PBEsol+DMFT gives Co4Ga3Ge (P4/mmm, tetragonal) (-0.5% [110] uniaxial strain) an electronic specific heat coefficient Cel/T of 33.216 mJ/(mol K²).

r2SCAN, harmonic, at constant volume gives Mg2TaAlB8 (P6/mmm, hexagonal) a constant-volume heat capacity at 298 K (r2SCAN, harmonic approximation) of 186 J/(mol K).

r2SCAN meta-GGA gives Sc3Pt2 (R-3) an energy above hull (E_hull) of 42 meV/atom, an atomization energy per atom of 5.80 eV atom⁻¹, a N(EF) of 1.04 per eV per atom, a γ_band of 12.25 mJ/(mol K²), a ρ_calc of 8.64 g/cm³ and an E_form (SOC) of -1.112 eV atom⁻¹.

a learned potential, harmonic, on a structure that the potential relaxed and DFT didn't gives Ca2Cu2Si3 (Cmcm) an upper-to-lower edge frequency ratio of the lowest phonon band gap (machine-learning potential, 1 if no gap) of 1.16, a zero-point vibrational energy (ZPVE) from a machine-learning interatomic potential of 38.3 meV/atom and a MLIP vibrational entropy S_vib at 298 K of 203.7 J/(mol K).

r2SCAN meta-GGA predicts that SrMgIn11 (C2/m, monoclinic) has an energy above hull (E_hull) of 57 meV/atom, an atomization energy per atom of 2.43 eV atom⁻¹, a N(EF) of 0.40 per eV per atom, a γ_band of 12.2 mJ/(mol K²) and a ρ_calc of 6.45 g/cm³.

r2SCAN meta-GGA gives Sc4Nb2Ga3C3 (C2/c) an energy above hull (E_hull) of 28 meV/atom, an atomization energy per atom of 5.74 eV atom⁻¹, a N(EF) of 0.37 per eV per atom, a γ_band of 10.6 mJ/(mol K²) and a ρ_calc of 5.29 g/cm³.

r2SCAN+rVV10 predicts that Ba4PdTeI2 (P2/m) has an energy above hull (E_hull) of 38 meV/atom, an atomization energy per atom of 3.80 eV atom⁻¹, a N(EF) of 0.51 per eV per atom, a γ_band of 9.68 mJ/(mol K²), a ρ_calc of 5.15 g/cm³ and an E_form (SOC) of -1.450 eV atom⁻¹.

r2SCAN meta-GGA gives AgSeO4 (C2/c, monoclinic) a vibrational entropy at 50 K of 20.4 J/(mol K), a vibrational entropy at 100 K of 50.4 J/(mol K), a vibrational entropy at 200 K of 102.0 J/(mol K), a vibrational entropy at 298 K of 142.8 J/(mol K), a vibrational entropy at 600 K of 231.0 J/(mol K) and a vibrational entropy at 1000 K of 303.0 J/(mol K).